Task: estimate the SevenNet-l3i5 (machine-learned potential) result for Nb2WCN2 (space group Amm2).
Answer: unit cell volume (Z = 2) 132.0 Å³ and volume per atom 11.00 Å³

Q: What does r2SCAN meta-GGA give for BaAgF4 (space group Cmcm)?
A: The volume of the unit cell is 405.8 Å³ and the number of atoms in the cell is 24.

Task: estimate the r2SCAN meta-GGA result for CeIrSi3 (space group I4mm).
Answer: conventional cell volume (10 atoms) 176.5 Å³ and volume per atom 17.65 Å³

Q: What does r2SCAN+rVV10 give for C16H15BrN2O2 (space group P2_1)?
A: The unit cell volume is 676.8 Å³, the number of atoms in the cell is 72 and the volume per atom is 9.400 Å³.